r²SCAN gives LaRhGeN in P4/nmm, tetragonal a L* of 63, a CIELAB a* (+ red, − green) of -1, a CIELAB b* of -6 and a C*_ab of 6. r²SCAN predicts that NaLiSrRuSi in P4/nmm, tetragonal (face: (0 0 1)) has a mean surface energy of the equilibrium morphology of 0.47 J m⁻², a surface area fraction of the dominant form on the equilibrium crystal shape of 54 %, a particle flatness (Wulff model) of 2.79, an elongation of the equilibrium crystal shape of 1, a Wulff shape sphericity Ψ of 0.78 and a formation energy E_f of 5 nm NPs of -0.219 eV atom⁻¹. r²SCAN predicts that La2Mn3Sn5 in Ibam has a DOS at the Fermi level (SOC included) of 0.51 per eV per atom. r²SCAN predicts that MnInCrS4 in Imma, orthorhombic (600 K) has a phonon thermal conductivity in the a direction inside one 100 nm grain of 2.7 W m-1 K-1, an intragrain lattice thermal conductivity along b for a grain size of 100 nm of 2.3 W m-1 K-1 and a phonon thermal conductivity in the c direction inside one 100 nm grain of 2.2 W m-1 K-1.